Compound; Space group; Theory; Result
Hf1 Mg2 Zr2; No. 139; r²SCAN; "mean net atomic charge of Mg from Bader analysis 0.51 e; mean net atomic charge of Hf from Bader analysis 0.08 e; mean net atomic charge of Zr from Bader analysis -0.55 e"
C16H12NiO12; No. 2; r2SCAN+rVV10; "mean net atomic charge of Ni from Bader analysis 1.37 e; mean net atomic charge of H from Bader analysis 0.47 e; mean net atomic charge of C from Bader analysis 0.48 e; mean net atomic charge of O from Bader analysis -1.22 e"
Cd1 P1 Pt5; No. 123; r²SCAN; "mean net atomic charge of Pt from Bader analysis -0.23 e; mean net atomic charge of Cd from Bader analysis 0.78 e; mean net atomic charge of P from Bader analysis 0.35 e"
Ba11 O23 W4; No. 1; r²SCAN; "mean net atomic charge of Ba from Bader analysis 1.59 e; mean net atomic charge of W from Bader analysis 3.07 e; mean net atomic charge of O from Bader analysis -1.30 e"